First-principles data

## Al3 Am1 Ca1 O7 (P2$_{1}$)
DFT-r2SCAN results
Am magnetic moment: 5.48 Bohr magnetons